Computed values

Compound  Symmetry  Functional  States at the Fermi level [per eV per atom]
NiAgSb4  P21/c  DFT (r2SCAN)  0.53
orthorhombic AgAu2Pt  Cmmm  DFT (r2SCAN)  0.31
orthorhombic CrIr5Ru2  Fmm2  DFT (r2SCAN)  0.94
monoclinic Au6SbZn  C2/m  DFT (r2SCAN)  0.29
monoclinic Co2In3Y2  C2/m  DFT (r2SCAN)  0.52
HfNbN  P4/nmm  DFT (r2SCAN)  0.49
rhombohedral Au2YZn  R-3m  DFT (r2SCAN)  0.48
Sr2Pd2Au15  R-3m  DFT (r2SCAN)  0.30
orthorhombic CoCu2Pt3  Cmmm  DFT (r2SCAN)  0.45
monoclinic Ga4Mg2Sc3  C2/m  DFT (r2SCAN)  0.50
VCo4Zn3  I4/mmm  DFT (r2SCAN)  0.42
rhombohedral F12HgNa6  R-3  DFT (r2SCAN)  0.50
Sc2Rh3O8  C2/m  DFT (r2SCAN)  0.31
tetragonal Au2HfTi  P4mm  DFT (r2SCAN)  0.51
LaGaGe  P3m1  DFT (r2SCAN)  0.17
orthorhombic Ag4Si4Sr3  Immm  DFT (r2SCAN)  0.41
Sc2Mn4Fe3C3  C2/c  DFT (r2SCAN)  0.46
orthorhombic GaRh5Y6  Immm  DFT (r2SCAN)  0.49
tetragonal CoLaNP  P4/nmm  DFT (r2SCAN)  0.38
hexagonal CuHf6P2  P-62m  DFT (r2SCAN)  0.66
tetragonal AlHf4Pt  I422  DFT (r2SCAN)  0.92
orthorhombic LaNiZn3  Cmcm  DFT (r2SCAN)  0.56
DyCu2Ge2  I4/mmm  DFT (r2SCAN)  0.22
rhombohedral Ce3InSe8Tl4  R-3m  r2SCAN+rVV10  0.33